Simulation summary

Q: What does r2SCAN+rVV10 give for amorphous Zn67Ge25In8 oxide (remark: a learned potential made the glass; this method failed its lab check; its conductivities tend to be low)?
A: The kAF (T = 600 K) is 0.779 W/m-K.

Q: What does r2SCAN+rVV10 give for a-In₁₄Te₈₆ (remark: a learned potential made the glass; this method failed its lab check; its conductivities tend to be low)?
A: The kAF (T = 100 K) is 0.132 W/m-K, the kAF (T = 150 K) is 0.137 W/m-K, the kAF (T = 200 K) is 0.139 W/m-K, the kAF (T = 250 K) is 0.139 W/m-K, the kAF (T = 400 K) is 0.140 W/m-K and the kAF (T = 500 K) is 0.141 W/m-K.

Q: What does r2SCAN+rVV10 give for amorphous Hf46La39Ta15 oxide (remark: a learned potential made the glass; this method failed its lab check; its conductivities tend to be low)?
A: The kAF (T = 100 K) is 0.398 W/m-K, the kAF (T = 150 K) is 0.531 W/m-K, the kAF (T = 200 K) is 0.627 W/m-K, the kAF (T = 250 K) is 0.694 W/m-K, the kAF (T = 400 K) is 0.801 W/m-K and the kAF (T = 500 K) is 0.833 W/m-K.

Task: estimate the r2SCAN+rVV10 result for amorphous 41.4ZrO₂·14.9La₂O₃·29.9SiO₂·13.8TiO₂ (remark: a learned potential made the glass; this method failed its lab check; its conductivities tend to be low).
Answer: kAF (T = 100 K) 0.396 W/m-K, kAF (T = 150 K) 0.543 W/m-K, kAF (T = 200 K) 0.648 W/m-K, kAF (T = 250 K) 0.722 W/m-K, kAF (T = 400 K) 0.842 W/m-K and kAF (T = 500 K) 0.880 W/m-K

Q: What does r2SCAN+rVV10 give for amorphous Ta71Ti29 oxide (remark: a learned potential made the glass; this method failed its lab check; its conductivities tend to be low)?
A: The kAF (T = 100 K) is 0.365 W/m-K, the kAF (T = 150 K) is 0.502 W/m-K, the kAF (T = 200 K) is 0.602 W/m-K, the kAF (T = 250 K) is 0.675 W/m-K, the kAF (T = 400 K) is 0.802 W/m-K and the kAF (T = 500 K) is 0.845 W/m-K.

Task: estimate the r2SCAN+rVV10 result for amorphous 41.8Al₂O₃·58.2GeO₂ (remark: a learned potential made the glass; this method failed its lab check; its conductivities tend to be low).
Answer: kAF (T = 600 K) 1.16 W/m-K

Q: What does r2SCAN+rVV10 give for a-Sn₁₅Ge₂₁Se₆₄ (remark: a learned potential made the glass; this method failed its lab check; its conductivities tend to be low)?
A: The kAF (T = 100 K) is 0.138 W/m-K, the kAF (T = 150 K) is 0.147 W/m-K, the kAF (T = 200 K) is 0.151 W/m-K, the kAF (T = 250 K) is 0.153 W/m-K, the kAF (T = 400 K) is 0.156 W/m-K and the kAF (T = 500 K) is 0.156 W/m-K.

Q: What does r2SCAN+rVV10 give for melt-quenched amorphous Si₀.₇₂Ca₀.₂₈O₁.₀₁N₀.₄₇ (remark: a learned potential made the glass; this method failed its lab check; its conductivities tend to be low)?
A: The kAF (T = 100 K) is 0.441 W/m-K, the kAF (T = 150 K) is 0.629 W/m-K, the kAF (T = 200 K) is 0.759 W/m-K, the kAF (T = 250 K) is 0.852 W/m-K, the kAF (T = 400 K) is 1.01 W/m-K and the kAF (T = 500 K) is 1.07 W/m-K.

Q: What does r2SCAN+rVV10 give for amorphous 68.2ZrO₂·17.6Ta₂O₅·14.1SiO₂ (remark: a learned potential made the glass; this method failed its lab check; its conductivities tend to be low)?
A: The kAF (T = 100 K) is 0.423 W/m-K, the kAF (T = 150 K) is 0.593 W/m-K, the kAF (T = 200 K) is 0.718 W/m-K, the kAF (T = 250 K) is 0.809 W/m-K, the kAF (T = 400 K) is 0.959 W/m-K and the kAF (T = 500 K) is 1.01 W/m-K.

Task: estimate the r2SCAN+rVV10 result for amorphous 74HfO₂·26SrO (remark: a learned potential made the glass; this method failed its lab check; its conductivities tend to be low).
Answer: kAF (T = 600 K) 0.845 W/m-K

Task: estimate the r2SCAN+rVV10 result for amorphous Zn62W20Ga18 oxide (remark: a learned potential made the glass; this method failed its lab check; its conductivities tend to be low).
Answer: kAF (T = 100 K) 0.384 W/m-K, kAF (T = 150 K) 0.486 W/m-K, kAF (T = 200 K) 0.550 W/m-K, kAF (T = 250 K) 0.594 W/m-K, kAF (T = 400 K) 0.663 W/m-K and kAF (T = 500 K) 0.685 W/m-K

Task: estimate the r2SCAN+rVV10 result for a-Ge₂₃As₂₉Se₂₄S₂₄ (remark: a learned potential made the glass; this method failed its lab check; its conductivities tend to be low).
Answer: kAF (T = 100 K) 0.147 W/m-K, kAF (T = 150 K) 0.158 W/m-K, kAF (T = 200 K) 0.164 W/m-K, kAF (T = 250 K) 0.166 W/m-K, kAF (T = 400 K) 0.170 W/m-K and kAF (T = 500 K) 0.170 W/m-K

Task: estimate the r2SCAN+rVV10 result for amorphous 88Ta₂O₅·12La₂O₃ (remark: a learned potential made the glass; this method failed its lab check; its conductivities tend to be low).
Answer: kAF (T = 600 K) 0.761 W/m-K

Task: estimate the r2SCAN+rVV10 result for amorphous 61.3In₂O₃·29ZnO·9.7HfO₂ (remark: a learned potential made the glass; this method failed its lab check; its conductivities tend to be low).
Answer: kAF (T = 100 K) 0.459 W/m-K, kAF (T = 150 K) 0.604 W/m-K, kAF (T = 200 K) 0.703 W/m-K, kAF (T = 250 K) 0.770 W/m-K, kAF (T = 400 K) 0.870 W/m-K and kAF (T = 500 K) 0.899 W/m-K

Q: What does r2SCAN+rVV10 give for a-Hf₀.₇₄Y₀.₁₅Si₀.₁₁O₁.₄N₀.₃₅ (remark: a learned potential made the glass; this method failed its lab check; its conductivities tend to be low)?
A: The kAF (T = 600 K) is 0.898 W/m-K.

Task: estimate the r2SCAN+rVV10 result for amorphous 75SiO₂·16.9Al₂O₃·8.1B₂O₃ (remark: a learned potential made the glass; this method failed its lab check; its conductivities tend to be low).
Answer: kAF (T = 600 K) 1.08 W/m-K